Simulation summary

vdW-DF predicts that CuNiTe2 in R-3m has a unit cell volume (hexagonal axes) of 264.2 Å³ and a number of atoms in the cell of 12.

r2SCAN gives Y3Pd4Sn in Pm a unit cell volume (Z = 1) of 169.0 Å³.

PBEsol gives matlockite-type BaFBr in P4/nmm a unit cell volume of 148.1 Å³, a number of atoms in the cell of 6 and a volume per atom of 24.68 Å³.

r2SCAN gives Sr2Rh3IrSn4 in P-4m2 a unit cell volume (10 atoms) of 221.6 Å³.